Formula; Symmetry; Method; Result
Mn(HCO2)2; P21/c, no. 14; r2SCAN+U+rVV10; "unit-cell volume 184.5 Å³; number of atoms in the cell 18"
Pb5SSe2Te2; R3m, no. 160; PBEsol; unit-cell volume (hexagonal axes, 30 atoms) 891.7 Å³
Ga2Al3As5; R3m, no. 160; GFN1-xTB (tight binding); "unit-cell volume (hexagonal axes) 677.8 Å³; number of formula units Z 3"
Mn2Ga2Ge; P-3m1, no. 164; SevenNet-0 (machine-learned potential); unit-cell volume (Z = 1) 75.37 Å³
Tl2UPu2S6; C2/m, no. 12; r2SCAN+rVV10; unit-cell volume (22 atoms) 634.5 Å³
NaLi2WF6; R-3, no. 148; SevenNet-l3i5 (machine-learned potential); "unit-cell volume (hexagonal axes) 389.1 Å³; number of atoms in the cell 30"
ZrCo2; Fd-3m, no. 227; OFR2; unit-cell volume (24 atoms) 315.1 Å³
LiLa2AuO2Te2; P-4m2, no. 115; TM; "unit-cell volume 168.7 Å³; number of formula units Z 1"
H2Zn2O3; P-3m1, no. 164; rev-vdW-DF2; "unit-cell volume (Z = 1) 61.94 Å³; volume per atom 8.848 Å³"
Zn2BPS6; C2, no. 5; HSEsol; "unit-cell volume (20 atoms) 382.6 Å³; volume per atom 19.13 Å³"
Ge3Si3N8; P-6; PBE; "unit-cell volume 162.7 Å³; number of formula units Z 1"
ordered AlP0.2Sb0.8; R3m, no. 160; PBE; "unit-cell volume (hexagonal axes) 847.7 Å³; number of atoms in the cell 30"
BaGaAl3; I4mm, no. 107; r²SCAN; "unit-cell volume 229.8 Å³; number of atoms in the cell 10"
CaPdF6; R-3, no. 148; r2SCAN+rVV10; "unit-cell volume (hexagonal axes, 24 atoms) 326.4 Å³; volume per atom 13.60 Å³"
Cs2LiBiCl6; Fm-3m; r2SCANh; unit-cell volume (Z = 4) 1181 Å³
MgZrGa6; P4/mmm, no. 123; MACE-MPA-0 (machine-learned potential); unit-cell volume (Z = 1) 142.3 Å³
La; P4/mmm; r2SCAN+rVV10; unit-cell volume (31 atoms) 1154 Å³
SnPb2O4; P1, no. 1; r2SCAN+rVV10; "unit-cell volume 246.3 Å³; number of formula units Z 2; volume per atom 17.59 Å³"
KCo2O3; Cc, no. 9; r2SCAN+U+rVV10; unit-cell volume (24 atoms) 334.1 Å³
bismuth oxide fluoride (BiOF); R-3m, no. 166; PBEsol; "unit-cell volume (hexagonal axes) 274.7 Å³; number of atoms in the cell 18"
Y5ScPd6; Immm, no. 71; r²SCAN; "unit-cell volume (24 atoms) 500.2 Å³; volume per atom 20.84 Å³"
RhPt; Pm-3m; HSE06; unit-cell volume (2 atoms) 29.20 Å³
VPt2S4Te2; C2/m; rVV10; unit-cell volume (Z = 2) 404.0 Å³
V3Mn15Fe3Si7; R3, no. 146; r²SCAN; "unit-cell volume (hexagonal axes) 933.2 Å³; number of formula units Z 3"
BaSrZr2O6; Fm-3m, no. 225; rigid-ion Morse (force field); unit-cell volume (40 atoms) 583.4 Å³
stannite-type copper manganese tin sulfide; -; PBE; "unit-cell volume 337.3 Å³; number of atoms in the cell 16"
NaSc(SO4)2; C2/m, no. 12; r2SCAN+rVV10; "unit-cell volume (24 atoms) 303.6 Å³; volume per atom 12.65 Å³"
La2Mg3Pd2; C2/m, no. 12; r²SCAN; "unit-cell volume 334.7 Å³; number of formula units Z 2"
cubic CaTiO3; Pm-3m; optB86b-vdW; "unit-cell volume 57.35 Å³; number of atoms in the cell 5; volume per atom 11.47 Å³"
PtMn3; Pm-3m, no. 221; PBEsol; unit-cell volume (4 atoms) 46.36 Å³
Ce6BiS12; R-3, no. 148; r2SCAN+rVV10; "unit-cell volume (hexagonal axes) 1479 Å³; number of formula units Z 3"
Ca3Ga3Al; C2/m, no. 12; r²SCAN; "unit-cell volume 677.6 Å³; number of formula units Z 4; volume per atom 24.20 Å³"